Calculated properties

* PdBiF₆ (space group Fm3̄m): r2SCAN meta-GGA electric field gradient (EFG) Vzz at fluorine nuclei 19.8 ×10²¹ V/m², quadrupole asymmetry parameter for fluorine 0.00
* MnCs₂GeBr₆ (space group Fm3̄m): r²SCAN+U+rVV10 electric field gradient (EFG) Vzz at cesium nuclei 0.00 ×10²¹ V/m², electric field gradient (EFG) Vzz at manganese nuclei 0.00 ×10²¹ V/m², electric field gradient (EFG) Vzz at germanium nuclei -0.143 ×10²¹ V/m², quadrupole asymmetry parameter for germanium 0.00, Ge quadrupolar coupling magnitude 0.676 MHz, highest ν_NQR(Ge) 0.113 MHz
* GaZnLa (space group P6₃/mmc): r2SCAN meta-GGA electric field gradient (EFG) Vzz at lanthanum nuclei 0.21 ×10²¹ V/m², quadrupole asymmetry parameter for lanthanum 0.00, La quadrupolar coupling magnitude 1.05 MHz, highest ν_NQR(La) 0.224 MHz, electric field gradient (EFG) Vzz at zinc nuclei 8.94 ×10²¹ V/m², quadrupole asymmetry parameter for zinc 0.00
* C₂H₇BF₄N₄O (space group P2₁/c): r²SCAN+rVV10 electric field gradient (EFG) Vzz at boron nuclei 0.37 ×10²¹ V/m², quadrupole asymmetry parameter for boron 0.52, B quadrupolar coupling magnitude 0.367 MHz, highest ν_NQR(B) 0.191 MHz, electric field gradient (EFG) Vzz at oxygen nuclei -12.6 ×10²¹ V/m², quadrupole asymmetry parameter for oxygen 0.77
* BiLaSr (space group P4/nmm): r²SCAN+rVV10 electric field gradient (EFG) Vzz at strontium nuclei -1.26 ×10²¹ V/m², quadrupole asymmetry parameter for strontium 0.00, Sr quadrupolar coupling magnitude 9.29 MHz, highest ν_NQR(Sr) 1.55 MHz, electric field gradient (EFG) Vzz at lanthanum nuclei -14.0 ×10²¹ V/m², quadrupole asymmetry parameter for lanthanum 0.00
* ReSr₃H₇ (space group P6₃/mmc): r2SCAN meta-GGA electric field gradient (EFG) Vzz at rhenium nuclei 4.22 ×10²¹ V/m², quadrupole asymmetry parameter for rhenium 0.00, Re quadrupolar coupling magnitude 198 MHz, highest ν_NQR(Re) 59.4 MHz
* Cu2HgO4 (space group I41/amd): r2SCAN meta-GGA electric field gradient (EFG) Vzz at copper nuclei -15.5 ×10²¹ V/m², quadrupole asymmetry parameter for copper 0.23, Cu quadrupolar coupling magnitude 82.3 MHz, highest ν_NQR(Cu) 41.5 MHz, electric field gradient (EFG) Vzz at oxygen nuclei -7.75 ×10²¹ V/m², quadrupole asymmetry parameter for oxygen 0.11
* 3R-AgNiO2 (space group R-3m): r²SCAN+U electric field gradient (EFG) Vzz at silver nuclei -17.0 ×10²¹ V/m², quadrupole asymmetry parameter for silver 0.00, electric field gradient (EFG) Vzz at nickel nuclei 0.06 ×10²¹ V/m², quadrupole asymmetry parameter for nickel 0.01, Ni quadrupolar coupling magnitude 0.232 MHz, highest ν_NQR(Ni) 0.116 MHz